- scandium indium nitride Sc2InN3 (space group #47): PET-OMat-S (machine-learned potential) cell volume 144.5 Å³, number of formula units Z 2
- intermetallic MnFeNi4 (space group #47): r²SCAN unit-cell volume 67.67 Å³, number of formula units Z 1
- ruthenium iodide RuI3 (space group #162): r²SCAN+rVV10 cell volume (8 atoms) 259.4 Å³
- intermetallic Mg6Rh2Pt (space group #164): SevenNet-0 (machine-learned potential) conventional cell volume 155.3 Å³, number of atoms in the cell 9
- titanium silver carbide Ti2AgC (space group #129): r²SCAN unit cell volume 111.8 Å³, number of formula units Z 2
- MoV2Se4S2 (space group #156): r²SCAN+rVV10 cell volume (Z = 1) 182.0 Å³, volume per atom 20.22 Å³
- Zn3Cd3S5Se (space group #8): GGA-PBEsol cell volume V 536.0 Å³, number of atoms in the cell 24, volume per atom 22.34 Å³
- titanium manganese boride TiMnB4 (space group #191): r²SCAN conventional cell volume 48.90 Å³, number of formula units Z 1, volume per atom 8.150 Å³
- TmAl3B4O12 (space group #155): r²SCAN unit-cell volume (hexagonal axes, Z = 3) 534.0 Å³
- intermetallic Re2Ni2Ir (space group #11): r²SCAN cell volume (10 atoms) 128.9 Å³
- tungsten molybdenum selenide WMoSe4 (space group #187): PBE+D3(BJ) unit cell volume 118.8 Å³, number of atoms in the cell 6, volume per atom 19.80 Å³
- sodium indium sulfide NaInS2 (space group #166): GGA-PBEsol unit-cell volume (hexagonal axes) 248.0 Å³, number of formula units Z 3
- stannite SnCdCu2Se4: GGA-PBE unit-cell volume (16 atoms) 404.5 Å³
- MgSO4 (space group #82): PET-OMat-S (machine-learned potential) unit cell volume (Z = 2) 214.1 Å³, volume per atom 17.84 Å³
- intermetallic LaPd2Pt2Ag (space group #44): BEEF-vdW unit-cell volume 231.4 Å³, number of atoms in the cell 12
- magnesium hafnium oxide MgHfO3 (space group #12): PBE0 cell volume 250.4 Å³, number of atoms in the cell 20, volume per atom 12.52 Å³
- CsCl-type AlRu: r²SCAN cell volume V 26.67 Å³, number of atoms in the cell 2, volume per atom 13.33 Å³
- lanthanum cobalt germanide LaCoGe2 (space group #63): r²SCAN volume of the conventional unit cell 310.4 Å³, number of atoms in the cell 16
- scandium copper arsenide ScCuAs2 (space group #129): r²SCAN+rVV10 unit cell volume (8 atoms) 133.5 Å³
- hafnium vanadium nitride Hf2VN3 (space group #139): GGA-PBE (remark: doubtful) cell volume (Z = 2) 133.0 Å³, volume per atom 11.08 Å³
- KInS2 (space group C2/c): rev-vdW-DF2 unit-cell volume (Z = 16) 1796 Å³
- intermetallic Ti3Au2Ga (space group #123): PET-OMAD-S (machine-learned potential) unit cell volume 94.84 Å³, number of atoms in the cell 6, volume per atom 15.81 Å³
- B6NSb5 (space group Pmm2): r²SCAN unit-cell volume 193.1 Å³, number of formula units Z 1, volume per atom 16.09 Å³
- BaO2 (space group Cmcm): r²SCAN unit cell volume 245.6 Å³, number of atoms in the cell 12